Calculated properties

CaZnAl (space group Imma) by DFT (PBEsol) -> cell volume (12 atoms) 238.0 Å³
LaCu3Al2 (space group Cmmm) by DFT (r2SCAN) -> volume of the conventional unit cell 202.2 Å³, number of formula units Z 2
YCuIn3 (space group I4mm) by DFT (LDA) -> unit cell volume (Z = 2) 211.6 Å³
Na3AgI4 (space group P-43m) by DFT (PBEsol) -> volume of the unit cell 328.8 Å³, number of formula units Z 1
BiFeIO6 (space group P-31c) by DFT (r2SCAN) -> unit-cell volume 239.8 Å³, number of atoms in the cell 18
zinc-blende BeSe (space group F-43m) by PET-MAD-S 1.6+D3(BJ) (machine-learned potential) -> volume of the conventional unit cell (8 atoms) 135.3 Å³, volume per atom 16.91 Å³
tetragonal BaTiO3 (space group P4mm) by AM05 -> unit cell volume 63.82 Å³, number of formula units Z 1, volume per atom 12.76 Å³
La2Y2PtCu3 (space group Pmm2) by HISS+SOC -> unit cell volume (Z = 1) 192.8 Å³, volume per atom 24.10 Å³
MnFe5Ni2 (space group P42/mmc) by PET-OMat-S (machine-learned potential) -> volume of the conventional unit cell (16 atoms) 182.5 Å³
B2PSb (space group R3m) by DFT (PBEsol) -> cell volume (hexagonal axes) 176.0 Å³, number of atoms in the cell 12, volume per atom 14.67 Å³
Al4NAs2Sb (space group I-4) by BEEF-vdW -> volume of the unit cell (16 atoms) 333.8 Å³, volume per atom 20.86 Å³
Mo2C (space group Pnnm) by DFT (r2SCAN) -> unit-cell volume 74.36 Å³, number of formula units Z 2
Y3Au3Ag3Al2Ga (space group Imm2) by DFT (r2SCAN) -> unit cell volume 469.7 Å³, number of formula units Z 2, volume per atom 19.57 Å³
Mo2CuBe3 (space group P63/mmc) by DFT (r2SCAN) -> unit-cell volume 130.6 Å³, number of formula units Z 2
Pd10ZnCuBi2 (space group I4/mmm) by PET-OMat-S (machine-learned potential) -> cell volume V (Z = 2) 488.1 Å³
MnPt4Zn3 (space group I4/mmm) by DFT (r2SCAN) -> conventional cell volume (Z = 2) 229.3 Å³